Mg₆S₄SeTe (Cm, No. 8)
functional: DFT (LDA)
electron band mass: 0.22 m_0

Pt₂Ni₂V (C2/c, No. 15)
functional: DFT (r2SCAN)
magnetization M: 0.0 μB per atom

GaCoY (Pnma, No. 62)
functional: DFT (r2SCAN)
elongation of the Wulff shape: 1.21
flatness of the Wulff construction: 1
relative area of the most exposed facet family in the Wulff construction: 41 %
weighted surface energy of the Wulff shape: 1.32 J/m^2
formation energy ΔEf for a 5 nm crystallite: -0.262 eV/atom
Wadell sphericity of the Wulff polyhedron: 0.92

Sn₃GaSr (C2/m, No. 12)
functional: DFT (r2SCAN)
Bader volume averaged over Sr sites: 20.8 Å³
Bader volume averaged over Ga sites: 24.1 Å³
Bader volume averaged over Sn sites: 31.5 Å³